First-principles data

Task: estimate the r2SCAN+rVV10 result for Y3In3HfSe8 [R-3m].
Answer: single-axis rms displacement u_rms (Y, 0 K) 0.041 Å, single-axis rms displacement u_rms (In, 0 K) 0.055 Å, single-axis rms displacement u_rms (Hf, 0 K) 0.035 Å and single-axis rms displacement u_rms (Se, 0 K) 0.044 Å